Computed values

- CsH2I (Pmmn): PET-OMat-S (machine-learned potential) unit cell volume 263.0 Å³, number of formula units Z 2, volume per atom 32.87 Å³
- TaGeSi (P3212, no. 153): r2SCAN meta-GGA unit cell volume 136.9 Å³, number of formula units Z 3, volume per atom 15.21 Å³
- V2SbS (R3m, no. 160): r2SCAN meta-GGA unit cell volume (hexagonal axes) 195.0 Å³, number of formula units Z 3, volume per atom 16.25 Å³
- Bi2BaS2O4 (C2, no. 5): PBEsol+D3(BJ) unit cell volume 359.1 Å³, number of atoms in the cell 18
- PtCu2Al (I-4m2): DFT (PBEsol) unit-cell volume (Z = 2) 102.9 Å³
- CdGeN2 (Pna21): HSE06 hybrid DFT unit cell volume (Z = 4) 209.0 Å³
- Ni2TiAl (Fm-3m): r2SCAN meta-GGA unit-cell volume (Z = 4) 199.8 Å³
- NiCu (Fdd2): MEAM (force field) conventional cell volume 363.7 Å³, number of formula units Z 16, volume per atom 11.37 Å³